Computed values

With DFT-r2SCAN, we obtain for SrLa2Co (R3m) (remark: the magnetic order is undecided) a net moment of 0.09 μB per atom. With r²SCAN+U+rVV10, we obtain for Cs3VBr6 (R-3c) a net moment of 0.20 μB per atom. With r²SCAN+U, we obtain for VF3 (vanadium(III) fluoride) (P21/c) a net moment of 0.50 μB per atom. With r²SCAN+rVV10, we obtain for InC2 (P-3) a net moment of 0.00 μB per atom.